{"compound": "In3As2Sb", "space_group": "Cmc21", "system": "(110) surface, 13.0 Å film", "method": "HSE06 hybrid DFT", "calculated E_gap [eV]": 1.2}
{"compound": "BeI2", "space_group": "I41/acd", "method": "r2SCAN+rVV10", "root mean square atomic displacement (Be, ∥ c, 298 K) [Å]": 0.141, "root-mean-square displacement of beryllium perpendicular to the c axis at 298 K [Å]": 0.140, "root mean square atomic displacement (I, ∥ c, 298 K) [Å]": 0.149, "root-mean-square displacement of iodine perpendicular to the c axis at 298 K [Å]": 0.144}
{"compound": "TiPdZn", "space_group": "P-3m1, #164", "method": "r2SCAN meta-GGA", "n(Ti 3d) per atom summed over filled states": 3.0, "titanium 3d band centre (filled states only, Fermi level at zero) [eV]": -1.97, "n(Pd 4d) per atom summed over filled states": 9.2, "palladium 4d band centre (filled states only, Fermi level at zero) [eV]": -4.00, "n(Zn 3d) per atom summed over filled states": 10, "zinc 3d band centre (filled states only, Fermi level at zero) [eV]": -7.32}
{"compound": "Co2PdNi3As3", "space_group": "Amm2", "method": "HSE06 hybrid DFT", "formation energy per atom [eV/atom]": -0.2}
{"compound": "(010)-oriented ThTc2Al10 surface", "space_group": "Cmcm, #63", "method": "r2SCAN meta-GGA", "WF [eV]": 4.4}
{"compound": "RhSbSe4", "space_group": "C2/m, #12", "system": "at 300 kelvin", "method": "r2SCAN+rVV10", "lattice thermal conductivity κ_L in the a direction [W/m-K]": 2.6, "b-axis lattice thermal conductivity [W/m-K]": 24, "c-axis lattice thermal conductivity [W/m-K]": 21}
{"compound": "BaCeO3", "space_group": "Imma, #74", "system": "p-type carriers", "method": "HSE06 + SOC", "peak relaxation-time-normalized power factor at room temperature [×10¹⁰ W/(m K² s)]": 11, "peak relaxation-time-normalized power factor at 600 K [×10¹⁰ W/(m K² s)]": 31, "peak relaxation-time-normalized power factor at 900 K [×10¹⁰ W/(m K² s)]": 48}
{"compound": "CaRh3Ga2", "space_group": "P6/mmm", "method": "r2SCAN meta-GGA", "imaginary dielectric function ε_2 (interband only) at 3 eV": 7.0, "imaginary dielectric function ε_2 (interband only) at 5 eV": 5.8}
{"compound": "PdCr(NH3)4O4", "space_group": "I4_1/amd, #141", "method": "r2SCAN+rVV10", "B_0 [GPa]": 35}
{"compound": "(10-1)-oriented KNbS5 surface", "space_group": "P2_1/c, #14", "method": "r2SCAN meta-GGA", "surface formation energy [J/m²]": 0.2}
{"compound": "Ag2GaAlSe4", "space_group": "I-4, #82", "system": "Ga_Ag defect, 2a (0, 0, 0)", "method": "r2SCAN+rVV10 with HSE06 band edges", "remark": "further charges may be stable", "number of singly occupied orbitals in the +2 charge state": 0.00, "number of singly occupied orbitals in the +1 charge state": 1, "number of singly occupied orbitals in the 0 charge state": 0.00}
{"compound": "CsRbSnTeS2", "space_group": "C2/m, #12", "system": "at 300 kelvin", "method": "r2SCAN+rVV10", "lattice thermal conductivity along the a axis within a single 100 nm grain [W/m-K]": 0.41, "intragrain lattice thermal conductivity along b for a grain size of 100 nm [W/m-K]": 0.59, "κ_L along c in a single 100 nm grain [W/m-K]": 0.37}
{"compound": "MgAl7", "space_group": "Fm-3m, #225", "system": "spin-orbit: if heavy", "method": "anisotropic Eliashberg theory in r2SCAN", "r2SCAN superconducting critical temperature from the anisotropic Eliashberg equations with any spin–orbit coupling (SOC) correction applied [K]": 0.3}
{"compound": "TaCuZnGa", "space_group": "Pmmm, #47", "method": "r2SCAN meta-GGA", "average QTAIM charge of Ta [e]": 0.93, "average QTAIM charge of Cu [e]": -0.42, "average QTAIM charge of Zn [e]": -0.17, "average QTAIM charge of Ga [e]": -0.35}
{"compound": "Fe2Rh6Al3Ga", "space_group": "I4mm, #107", "method": "GGA-PBEsol", "net magnetic moment μ [Bohr magnetons per atom]": 0.7}
{"compound": "YS on AlAs(001)", "method": "r2SCAN meta-GGA", "areal energy density of the interface [J/m²]": 0.21}
{"compound": "Mn2CoPd9", "space_group": "I4/mmm, #139", "system": "I4/mmm ordering, 56% unlike pairs", "method": "PBEsol+DMFT", "maximum dynamically screened moment of a d shell in the paramagnetic state [μ_B]": 4.037, "maximum equal-time d-shell moment [μ_B]": 4.122}
{"compound": "GdSiO3(OH)", "space_group": "P21/c", "method": "r2SCAN meta-GGA", "formation energy relative to the convex hull [meV per atom]": 22, "crystal binding energy relative to isolated atoms [eV/atom]": 6.11, "density [g/cm3]": 5.17}
{"compound": "BiNiIn2O6", "space_group": "R3, #146", "system": "at 300 kelvin", "method": "r2SCAN+U", "remark": "metallic, and in good metals electrons carry most of the heat; the lattice part leaves out scattering by electrons, so may be too high", "lattice contribution to the thermal conductivity [W/m-K]": 4.1, "κ_lat without phonon-isotope scattering [W/m-K]": 4.1, "phonon thermal conductivity for a grain size of 100 nm [W/m-K]": 2.4, "phonon thermal diffusivity [mm²/s]": 1.5, "volumetric specific heat at constant volume [MJ/(m³ K)]": 2.71, "specific-heat-weighted anharmonic phonon linewidth in percent of frequency": 4.2}
{"compound": "Ba3ScPt4", "space_group": "P4/mmm, #123", "method": "GGA-PBEsol", "c33 [GPa]": 127.8, "c44 [GPa]": 19.05, "Poisson's ratio ν_H in the Hill approximation": 0.343, "longitudinal sound speed in the polycrystalline material [km s⁻¹]": 3.079, "isotropic aggregate V_S [km s⁻¹]": 1.506, "Debye temperature from elastic constants [K]": 175.1}
{"compound": "Cu2MgF8", "space_group": "P2_1/c, #14", "method": "r2SCAN meta-GGA", "ω_LO,max [cm-1]": 716}
{"compound": "Sc2ZrSnC", "space_group": "P4/mmm, #123", "method": "r2SCAN meta-GGA", "n(Sc 3d) per atom summed over filled states": 1.9, "scandium 3d band centre (filled states only, Fermi level at zero) [eV]": -2.44, "n(Zr 4d) per atom summed over filled states": 3.1, "zirconium 4d band centre (filled states only, Fermi level at zero) [eV]": -2.59, "n(Sn 5s) per atom summed over filled states": 1.4, "tin 5s band centre (filled states only, Fermi level at zero) [eV]": -8.33}
{"compound": "TaRu6Ga5", "space_group": "Cmmm, #65", "method": "PET-MAD-S 1.6 (machine-learned potential)", "VRH shear modulus G [GPa]": 86.48, "VRH Young's modulus [GPa]": 225.2, "Poisson's ratio ν_H in the Hill approximation": 0.302, "longitudinal sound speed in the polycrystalline material [km s⁻¹]": 5.189, "isotropic aggregate V_S [km s⁻¹]": 2.764, "Debye temperature from elastic constants [K]": 382.5}
{"compound": "hexagonal Tl(10-11)/monoclinic LaVO4(010) interface", "method": "r2SCAN+rVV10", "remark": "this method failed a lab check: work of separation", "work of separation [J/m²]": 0.40}